Computed values

alpha-LiSiNO
functional: r2SCAN meta-GGA
cell volume V (Z = 4): 156.3 Å³

Sr2SnSb4 (P-4m2)
functional: r²SCAN+rVV10
unit cell volume (Z = 1): 226.6 Å³

NiRh3O8 (Pmmm)
functional: r2SCAN meta-GGA
unit-cell volume: 361.4 Å³
number of formula units Z: 3
volume per atom: 10.04 Å³

LaPd2Ga (Pnma)
functional: r2SCAN meta-GGA
conventional cell volume: 317.8 Å³
number of formula units Z: 4

Y4ScS4 (I4/m)
functional: PET-MAD-S 1.6 (machine-learned potential)
conventional cell volume (18 atoms): 403.3 Å³

KCo3F7 (C2/c)
functional: PBE+U
volume of the unit cell: 587.0 Å³
number of atoms in the cell: 44

CrRuAl3 (Cmcm)
functional: r2SCAN meta-GGA
cell volume V: 278.4 Å³
number of formula units Z: 4

CoMn2AuO6 (C2/m)
functional: r²SCAN+U
unit-cell volume (Z = 2): 254.2 Å³

LuBiF6 (P-6)
functional: r2SCAN meta-GGA
cell volume V: 110.8 Å³
number of atoms in the cell: 8

BeMgCd2Te2Se2 (Cmm2)
functional: MACE-MPA-0 (machine-learned potential)
volume of the conventional unit cell: 459.5 Å³
number of formula units Z: 2

W3MoS4Se4 (Pm)
functional: PBE+D3(BJ)
unit cell volume: 223.3 Å³
number of atoms in the cell: 12

LiSr2Bi2O6 (P2_1)
functional: r2SCAN meta-GGA
volume of the conventional unit cell: 335.9 Å³
number of atoms in the cell: 22

La3Pt2Ge2 (Immm)
functional: r²SCAN+rVV10
unit cell volume (14 atoms): 351.4 Å³

NbTa3 (P2/m)
functional: DFT (PBEsol)
unit-cell volume: 70.55 Å³
number of formula units Z: 1

KCr2O4 (Pnma)
functional: PBE+U
unit cell volume: 318.6 Å³
number of atoms in the cell: 28

RbCl2F (P4/mmm)
functional: HSE06 hybrid DFT
unit-cell volume (Z = 1): 111.7 Å³

HoFe6Sn4Ge2 (P6/mmm)
functional: DFT (PBE)
conventional cell volume (Z = 1): 211.6 Å³
volume per atom: 16.28 Å³

1T-platinum diselenide (P-3m1)
functional: optB88-vdW
remark: doubtful: it relaxed to a cell whose proportions differ from the given one's by over 8%
unit cell volume: 65.32 Å³
number of formula units Z: 1

Ag4CaBi2 (R-3m)
functional: TM
volume of the conventional unit cell (hexagonal axes): 470.6 Å³
number of formula units Z: 3

rubidium manganese bromide (P6_3/mmc)
functional: WC
remark: not the ground state
volume of the conventional unit cell (10 atoms): 302.4 Å³

bromosodalite (Na4Al3Si3O12Br)
functional: r2SCAN meta-GGA
conventional cell volume: 710.7 Å³
number of atoms in the cell: 46

ordered Ga1.5Al0.5O3 (R3)
functional: DFT (PBEsol)
unit cell volume (hexagonal axes, 30 atoms): 282.9 Å³

NbS (P-6m2)
functional: r2SCAN meta-GGA
unit cell volume: 31.26 Å³
number of atoms in the cell: 2

Cd2SeS (P-4m2)
functional: DFT-LDA
conventional cell volume: 101.2 Å³
number of formula units Z: 1

Ba4MnPu3O12 (Fmm2)
functional: r2SCAN meta-GGA
volume of the conventional unit cell (80 atoms): 1271 Å³

ThTeO4 (P2/c)
functional: r²SCANh
unit cell volume: 172.3 Å³
number of formula units Z: 2

Hf2Pt2SnGe (Pmn2_1)
functional: r²SCAN+rVV10
cell volume V: 215.5 Å³
number of formula units Z: 2

Y4BiSb3 (Cmmm)
functional: MACE-MPA-0 (machine-learned potential)
unit cell volume (Z = 2): 488.5 Å³

Rh2GeS5 (C2)
functional: r²SCAN+rVV10
conventional cell volume (Z = 20): 3083 Å³
volume per atom: 19.27 Å³

Cs4GaI5 (I4)
functional: r2SCAN meta-GGA
unit cell volume (Z = 2): 1098 Å³

PuGa3 (Pm-3m)
functional: DFT (PBEsol)
unit cell volume (Z = 1): 73.73 Å³

Ba4Cd2As3P (Cm)
functional: DFT (PBEsol)
conventional cell volume: 625.5 Å³
number of atoms in the cell: 20
volume per atom: 31.27 Å³